First-principles data

| Compound | Symmetry | Functional | Result |
|---|---|---|---|
| Ge1 Ni3 Pt1 Si1 | P-6m2 | r²SCAN | cell volume (6 atoms) 74.21 Å³ |
| Fe1 Ga1 Mn1 V1 | F-43m | rVV10 | cell volume 193.5 Å³; number of atoms in the cell 16; volume per atom 12.09 Å³ |
| Ca3Sn | Pnma | r²SCAN | unit cell volume 509.4 Å³; number of formula units Z 4; volume per atom 31.84 Å³ |
| Mg1 O3 Ti1 | P-1 | SevenNet-l3i5 (machine-learned potential) | volume of the unit cell (10 atoms) 146.8 Å³ |
| MgZn4Te5 | R3m | MACE-MPA-0+D3(BJ) (machine-learned potential) | unit-cell volume (hexagonal axes, 30 atoms) 885.9 Å³ |
| Ta2Pt2SiGe | Pm | GGA-PBEsol | cell volume V 93.23 Å³; number of formula units Z 1 |
| ordered Li2Ge1.5Si0.5O5 | P1 | r²SCAN | cell volume 222.8 Å³; number of atoms in the cell 18 |
| Pd2Cu5 | C2/m | PET-OMat-S (machine-learned potential) | unit cell volume 180.5 Å³; number of atoms in the cell 14 |
| Br6 Hg3 Te2 U1 | C2/m | r²SCAN+U | unit cell volume (24 atoms) 857.3 Å³ |
| SnGeSi | C2/m | GGA-PBE | conventional cell volume (Z = 4) 318.4 Å³ |
| Lu1 O3 Y1 | P-3m1 | GGA-PBE | conventional cell volume (10 atoms) 132.1 Å³ |
| Cs6LaSc(AsO4)4 | C2/m | r²SCAN | unit-cell volume (Z = 2) 1059 Å³ |